Computed values

orthorhombic K2TeS2 [Cmc2_1, No. 36] by r²SCAN -> volume of the conventional unit cell 593.2 Å³, number of atoms in the cell 20
C15 HfMo2 by LAK -> volume of the conventional unit cell (24 atoms) 445.9 Å³